Computed values

r2SCAN+rVV10 predicts that BiGeLa (Cmcm) has a conventional cell volume (Z = 4) of 339.8 Å³ and a volume per atom of 28.32 Å³.
DFT (r2SCAN) predicts that Fe<sub>11</sub>TbW (Imm2) has a volume of the unit cell of 347.1 Å³, a number of atoms in the cell of 26 and a volume per atom of 13.35 Å³.
GFN1-xTB (tight binding) predicts that Al<sub>6</sub>As<sub>2</sub>P<sub>3</sub>Sb (Pmm2) has a conventional cell volume (Z = 1) of 263.6 Å³ and a volume per atom of 21.97 Å³.
DFT (PBE) gives KZn4PO3 (P-6m2) a cell volume of 146.5 Å³ and a number of formula units Z of 1.
r2SCAN+rVV10 gives RbLaIn4I8 (I-4) a volume of the unit cell of 1097 Å³, a number of formula units Z of 2 and a volume per atom of 39.19 Å³.
HSE06+D3 predicts that O<sub>3</sub>Sb<sub>2</sub> (C2/m) has a conventional cell volume (10 atoms) of 158.1 Å³.
PET-OMat-S (machine-learned potential) gives Ge<sub>2</sub>Hf<sub>3</sub>SiTi<sub>3</sub> (P-62m) a volume of the conventional unit cell of 159.0 Å³ and a number of formula units Z of 1.
SevenNet-l3i5 (machine-learned potential) predicts that B<sub>4</sub>TiZr (P6/mmm) has a unit-cell volume of 56.74 Å³ and a number of atoms in the cell of 6.
r2SCAN+rVV10 gives AsHLiY (P4/nmm) a volume of the conventional unit cell of 122.7 Å³, a number of formula units Z of 2 and a volume per atom of 15.34 Å³.
rigid-ion Morse (force field) predicts that BaSrZrTiO6 (Pmmm) has a cell volume V of 134.9 Å³ and a number of formula units Z of 1.
rev-vdW-DF2 gives InScAsCl (R3m) a cell volume V (hexagonal axes, 12 atoms) of 351.6 Å³.
SevenNet-0 (machine-learned potential) gives SSeZn<sub>2</sub> (P3m1) a volume of the unit cell of 87.67 Å³ and a number of atoms in the cell of 4.
WC predicts that Cs<sub>2</sub>GaI<sub>6</sub>Li (P4/mmm) has a unit-cell volume of 373.7 Å³, a number of atoms in the cell of 10 and a volume per atom of 37.37 Å³.
DFT (PBEsol) gives Ge<sub>2</sub>NbSi<sub>8</sub>Zr (Amm2) a unit cell volume (Z = 2) of 401.4 Å³ and a volume per atom of 16.73 Å³.
CHGNet 0.3.0+D3(BJ) (machine-learned potential) predicts that Cl<sub>6</sub>Cs<sub>2</sub>NaY (Fm-3m) has a unit cell volume (40 atoms) of 1233 Å³ and a volume per atom of 30.81 Å³.
DFT (PBEsol) predicts that Br<sub>2</sub>Cl<sub>2</sub>HgNa<sub>2</sub> (Cmmm) has a unit cell volume (Z = 2) of 373.4 Å³.